Calculated properties

Ag₈InGa₂ (space group #12) by DFT (r2SCAN) → elastic constant (C46) -3.8 GPa